Calculated properties

According to DFT (PBEsol), Fe3RuSi4 [Im-3m] has a mean linear thermal expansion coefficient at 300 K of 9.081 10⁻⁶/K, a mean Grüneisen parameter at 300 K of 2.154, a heat capacity at constant pressure at 300 K of 175.44 J/(mol K) and an entropy at 298.15 K of 169.44 J/(mol K).

According to r2SCAN meta-GGA, Sc$_3$AlB$_8$ [P6/mmm, hexagonal] has a mean linear thermal expansion coefficient at 300 K of 6.574 10⁻⁶/K, a mean Grüneisen parameter at 300 K of 1.411, a heat capacity at constant pressure at 300 K of 193.1 J/(mol K) and an entropy at 298.15 K of 135.0 J/(mol K).

At the PET-OMAD-S (machine-learned potential) level, Cu$_2$GaBSe$_4$ [I$\bar{4}$, tetragonal] shows a mean linear thermal expansion coefficient at 300 K of 7.617 10⁻⁶/K, a mean Grüneisen parameter at 300 K of 0.923, a heat capacity at constant pressure at 300 K of 180.96 J/(mol K) and an entropy at 298.15 K of 256.40 J/(mol K).

At the PET-OMAD-S (machine-learned potential) level, indium phosphate (InPO4) [I4$_1$/amd, tetragonal] shows a mean linear thermal expansion coefficient at 300 K of 6.892 10⁻⁶/K, a thermal expansion coefficient across the c axis at 300 K of 8.042 10⁻⁶/K, a thermal expansion coefficient along the c axis at 300 K of 4.591 10⁻⁶/K, a mean Grüneisen parameter at 300 K of 1.119, a heat capacity at constant pressure at 300 K of 103.02 J/(mol K) and an entropy at 298.15 K of 102.12 J/(mol K).

At the DFT (PBEsol) level, Ga$_2$S$_2$Se [I4$_1$md, tetragonal] shows a mean linear thermal expansion coefficient at 300 K of 7.565 10⁻⁶/K, a mean Grüneisen parameter at 300 K of 0.417, a heat capacity at constant pressure at 300 K of 113.50 J/(mol K) and an entropy at 298.15 K of 163.65 J/(mol K).

According to DFT (PBEsol), wurtzite aluminum phosphide (AlP) [P6$_3$mc, hexagonal] has a mean linear thermal expansion coefficient at 300 K of 2.280 10⁻⁶/K, a mean Grüneisen parameter at 300 K of 0.354, a heat capacity at constant pressure at 300 K of 41.32 J/(mol K) and an entropy at 298.15 K of 43.08 J/(mol K). Experiment gives AlP (zinc blende, F-43m) a linear thermal expansion coefficient of 4.5 10⁻⁶/K and a standard entropy of 47 J/(mol K) (298 K). Experiment gives AlP (zincblende, F-43m) a heat capacity of 42 J/(mol K) (298.15 K).

At the DFT (PBEsol) level, HfTiSi$_2$O$_8$ [I$\bar{4}$m2, tetragonal] shows a mean linear thermal expansion coefficient at 300 K of 3.402 10⁻⁶/K, a mean Grüneisen parameter at 300 K of 0.858, a heat capacity at constant pressure at 300 K of 202.0 J/(mol K) and an entropy at 298.15 K of 175.8 J/(mol K).

According to PET-OMAD-S (machine-learned potential), CdSnSe$_2$ [P4/mmm, tetragonal] has a mean linear thermal expansion coefficient at 300 K of 22.94 10⁻⁶/K, a mean Grüneisen parameter at 300 K of 2.502, a heat capacity at constant pressure at 300 K of 102.84 J/(mol K) and an entropy at 298.15 K of 183.12 J/(mol K).

At the r2SCAN meta-GGA level, hexagonal close-packed osmium (Os) shows a mean linear thermal expansion coefficient at 300 K of 4.819 10⁻⁶/K, a mean Grüneisen parameter at 300 K of 2.224, a heat capacity at constant pressure at 300 K of 24.25 J/(mol K) and an entropy at 298.15 K of 32.10 J/(mol K). In experiments on Os (P63/mmc), the linear thermal expansion coefficient is 5.1 10⁻⁶/K (298 K), the Grüneisen parameter is 2 (close-packed), the heat capacity is 24.7 J/(mol K) (300 K) and the standard entropy is 32.6 J/(mol K) (298.15 K).

At the PET-OMAD-S (machine-learned potential) level, argutite (germanium dioxide) (GeO2) shows a mean linear thermal expansion coefficient at 300 K of 5.539 10⁻⁶/K, a mean Grüneisen parameter at 300 K of 1.195, a heat capacity at constant pressure at 300 K of 52.53 J/(mol K) and an entropy at 298.15 K of 42.69 J/(mol K). When GeO2 (P42/mnm) is measured, the linear thermal expansion coefficient is 4.51 10⁻⁶/K (tetragonal, 300 K, directional average), the Grüneisen parameter is 1.166 (rutile, 293 K, thermal, from Hill average bulk modulus, ultrasonic pulse), the heat capacity is 50.166 J/(mol K) (crII, 298.15 K) and the standard entropy is 9.5 cal/(mol K) (tetragonal, 298 K).

At the PET-OMAD-S (machine-learned potential) level, RhMg [R$\bar{3}$m, rhombohedral] shows a mean linear thermal expansion coefficient at 300 K of 12.58 10⁻⁶/K, a mean Grüneisen parameter at 300 K of 1.779, a heat capacity at constant pressure at 300 K of 46.36 J/(mol K) and an entropy at 298.15 K of 58.86 J/(mol K).

According to PET-OMAD-S (machine-learned potential), FeB4 [Pnnm] has a mean linear thermal expansion coefficient at 300 K of 6.821 10⁻⁶/K, a mean Grüneisen parameter at 300 K of 1.444, a heat capacity at constant pressure at 300 K of 76.80 J/(mol K) and an entropy at 298.15 K of 51.60 J/(mol K).

According to PET-OMAD-S (machine-learned potential), rock salt cesium bromide (CsBr) [Fm$\bar{3}$m, cubic] has a mean linear thermal expansion coefficient at 300 K of 38.90 10⁻⁶/K, a mean Grüneisen parameter at 300 K of 1.581, a heat capacity at constant pressure at 300 K of 52.28 J/(mol K) and an entropy at 298.15 K of 117.78 J/(mol K). As measured, CsBr (CsCl structure, Pm-3m) has a Grüneisen parameter of 1.9 (low-temperature limit (T to 0 K)). As measured, CsBr (Pm-3m) has a linear thermal expansion coefficient of 47.2 10⁻⁶/K (300 K) and a heat capacity of 52.93 J/(mol K) (298 K). As measured, CsBr (cubic, Pm-3m) has a standard entropy of 117 J/(mol K).

At the PET-OMAD-S (machine-learned potential) level, Be$_6$Te$_5$O [P31m, trigonal] shows a mean linear thermal expansion coefficient at 300 K of 8.177 10⁻⁶/K, a mean Grüneisen parameter at 300 K of 0.961, a heat capacity at constant pressure at 300 K of 241.9 J/(mol K) and an entropy at 298.15 K of 286.1 J/(mol K).

According to DFT (PBEsol), rock salt barium telluride (BaTe) [Fm$\bar{3}$m, cubic] has a mean linear thermal expansion coefficient at 300 K of 14.70 10⁻⁶/K, a mean Grüneisen parameter at 300 K of 1.452, a heat capacity at constant pressure at 300 K of 50.16 J/(mol K) and an entropy at 298.15 K of 100.04 J/(mol K). Measurements on BaTe (Fm-3m) find a standard entropy of 99.6 J/(mol K) (298 K).

At the PET-OMAD-S (machine-learned potential) level, SnPbTi2O6 [I4mm] shows a mean linear thermal expansion coefficient at 300 K of 3.153 10⁻⁶/K, a mean Grüneisen parameter at 300 K of 0.142, a heat capacity at constant pressure at 300 K of 204.0 J/(mol K) and an entropy at 298.15 K of 247.6 J/(mol K).